Simulation summary

compound	symmetry	method	remark	result
normal spinel SnMg$_{2}$O$_{4}$	-	HSE06 hybrid DFT	-	unit-cell volume 628.3 Å³; number of atoms in the cell 56; volume per atom 11.22 Å³
CaWO3	Pm-3m	PET-OMat-S (machine-learned potential)	-	unit-cell volume 67.50 Å³; number of formula units Z 1; volume per atom 13.50 Å³
Ge$_{2}$Bi$_{2}$S$_{5}$	Cm	r2SCAN meta-GGA	-	unit-cell volume 457.5 Å³; number of atoms in the cell 18; volume per atom 25.42 Å³
Sc$_{5}$CN$_{4}$	I4/m	r2SCAN meta-GGA	-	unit-cell volume (20 atoms) 234.8 Å³; volume per atom 11.74 Å³
AuAg$_{3}$O$_{6}$	P1	MACE-MPA-0 (machine-learned potential)	-	unit-cell volume (10 atoms) 137.5 Å³
Ti$_{2}$PbSrO$_{6}$	R3m	r2SCAN meta-GGA	-	unit-cell volume (hexagonal axes, 30 atoms) 367.2 Å³
face-centered cubic Pd	-	EAM (force field)	-	unit-cell volume 58.88 Å³; number of atoms in the cell 4
TiW$_{2}$	I4/mmm	rSCAN	-	unit-cell volume 94.63 Å³; number of formula units Z 2
VCsBr$_{3}$	P6$_{3}$/mmc	DFT-LDA	-	unit-cell volume 279.5 Å³; number of formula units Z 2
KBr$_{2}$	C2/m	DFT (PBEsol)	-	unit-cell volume (12 atoms) 486.5 Å³
ordered LiBa$_{0.5}$Ca$_{0.5}$Bi	P$\bar{3}$m1	vdW-DF3-opt2	-	unit-cell volume (6 atoms) 172.9 Å³
AlAuSe$_{2}$	P4$_{2}$/m	r2SCAN meta-GGA	-	unit-cell volume 234.1 Å³; number of formula units Z 2; volume per atom 29.26 Å³
Zn$_{2}$MgO$_{3}$	Immm	optB86b-vdW	-	unit-cell volume 117.2 Å³; number of atoms in the cell 12; volume per atom 9.764 Å³
Mn2AlB2 MAB phase	Cmmm	PET-OMat-S (machine-learned potential)	-	unit-cell volume 90.43 Å³; number of formula units Z 2
SC16 GaAs	Pa$\bar{3}$	r2SCAN meta-GGA	-	unit-cell volume (Z = 8) 337.5 Å³
AlGa$_{3}$InN$_{5}$	R3m	r²SCAN+D3(BJ)+SOC	-	unit-cell volume (hexagonal axes) 356.2 Å³; number of formula units Z 3; volume per atom 11.87 Å³
Sr2CuZn	R3m	PET-OMat-S (machine-learned potential)	-	unit-cell volume (hexagonal axes) 392.5 Å³; number of formula units Z 3; volume per atom 32.71 Å³
AlGaNAs	P3m1	DFT (PBE)	-	unit-cell volume (Z = 2) 135.2 Å³
cubic SrZrO3	Pm-3m	PET-MAD-S 1.6 (machine-learned potential)	-	unit-cell volume (5 atoms) 71.13 Å³; volume per atom 14.23 Å³
GaAg$_{8}$	I4/mmm	r2SCAN meta-GGA	-	unit-cell volume (Z = 2) 308.7 Å³; volume per atom 17.15 Å³
Al$_{2}$Mn$_{3}$Th	P6/mmm	r2SCAN meta-GGA	-	unit-cell volume 109.8 Å³; number of atoms in the cell 6
ordered Cd$_{0.25}$Hg$_{0.5}$Zn$_{0.25}$S	Cm	r2SCAN meta-GGA	-	unit-cell volume (16 atoms) 385.3 Å³
CoPd3	I4/mmm	optB86b-vdW	-	unit-cell volume 112.0 Å³; number of formula units Z 2
MoSnTe$_{4}$	P3m1	rev-vdW-DF2	-	unit-cell volume 169.8 Å³; number of atoms in the cell 6; volume per atom 28.29 Å³
GaCsH$_{4}$	Pnma	PET-OMat-S (machine-learned potential)	-	unit-cell volume 486.9 Å³; number of formula units Z 4
hexagonal PbPt	-	DFT (PBEsol)	-	unit-cell volume (4 atoms) 87.24 Å³; volume per atom 21.81 Å³
SrCd2Sb2	P-3m1	r2SCAN meta-GGA	-	unit-cell volume 153.9 Å³; number of atoms in the cell 5; volume per atom 30.79 Å³
Al$_{3}$ScO$_{6}$	R3	DFT (PBEsol)	-	unit-cell volume (hexagonal axes, 30 atoms) 276.9 Å³
CuCo$_{2}$Nb	P4/mmm	SevenNet-0 (machine-learned potential)	doubtful: it relaxed to a cell whose proportions differ from the given one's by over 8%	unit-cell volume (4 atoms) 49.97 Å³
Cu$_{3}$Pt$_{2}$Mo$_{3}$	P$\bar{4}$m2	DFT (PBEsol)	-	unit-cell volume 110.8 Å³; number of atoms in the cell 8; volume per atom 13.85 Å³
Ir$_{3}$RbCs$_{2}$S$_{6}$	Cm	r2SCAN meta-GGA	-	unit-cell volume 531.2 Å³; number of formula units Z 2
Al$_{3}$AuLa	I4mm	r2SCAN meta-GGA	-	unit-cell volume 208.5 Å³; number of formula units Z 2; volume per atom 20.85 Å³